DFT results

Crystal, Space group, Functional, Remark, Net magnetic moment per formula unit [μB]
β-CN₂Sr, -, r²SCAN, -, 0.00
Nb2O5, P42/m, r²SCAN, -, 0.00
CaN₂Sn, I4₁/amd, r²SCAN+rVV10, -, 0.00
CoTa₂W, Fm-3m, LDA, another spin order may be lower, 0.83
B₆Ni₂Tb, Immm, r²SCAN, 4f moments left out, 0.00
CuO₅Ti₂, C2/c, r²SCAN, -, 0.00
HOY, Pnma, r²SCAN+D4, -, 0.00
N₂Ti₃, R-3c, r²SCAN, -, 0.00